According to r²SCAN, trigonal Pb2K2Ge2O7 in P-3, no. 147 has a cell volume of 229.4 Å³, a number of formula units Z of 1 and a volume per atom of 17.65 Å³.
At the GGA-PBEsol level, monoclinic Li3SbSe3S in Cm, no. 8 shows a conventional cell volume (16 atoms) of 380.9 Å³.